formula & space group & theory & result \\
\hline
La$_{3}$Sn & Pm$\bar{3}$m & MACE-MPA-0 (machine-learned potential) & unit cell volume 128.4 Å³; number of atoms in the cell 4 \\
Mg6Tl3InGa6 & C2 & MACE-MPA-0 (machine-learned potential) & cell volume 711.7 Å³; number of formula units Z 2 \\
rock-salt lead selenide & Fm$\bar{3}$m & PET-OMat-S (machine-learned potential) & cell volume (Z = 4) 240.4 Å³; volume per atom 30.05 Å³ \\
CuGaPCl & I2$_{1}$2$_{1}$2$_{1}$ & PET-OMAD-S+D3(BJ) (machine-learned potential) & unit cell volume 310.6 Å³; number of atoms in the cell 16; volume per atom 19.41 Å³ \\
La$_{5}$Pb$_{3}$I & P6$_{3}$/mcm & DFT-r2SCAN & conventional cell volume (18 atoms) 607.1 Å³ \\
cesium germanium triiodide & P4/mbm & PET-OMat-S (machine-learned potential) & volume of the unit cell (10 atoms) 433.7 Å³; volume per atom 43.37 Å³ \\
Sr2HfS4 & Pbam & DFT-PBEsol & unit-cell volume 337.1 Å³; number of formula units Z 2 \\
EuPd$_{2}$Ga & Pnma & PBE+U & volume of the unit cell 324.0 Å³; number of atoms in the cell 16 \\